DFT results

Q: What does GGA-PBEsol give for ZrOTe [P4/nmm]?
A: The volume of the unit cell is 116.4 Å³ and the number of atoms in the cell is 6.

Q: What does GGA-PBEsol give for MnCoB2 [Pmc21]?
A: The volume of the conventional unit cell (Z = 2) is 62.51 Å³.

Q: What does r²SCAN give for FeRb2F5 [#123]?
A: The volume of the conventional unit cell (Z = 1) is 151.2 Å³ and the volume per atom is 18.91 Å³.

Q: What does HSE06+D3(BJ) give for C3H9ISn [#11]?
A: The unit cell volume (Z = 2) is 372.5 Å³ and the volume per atom is 13.30 Å³.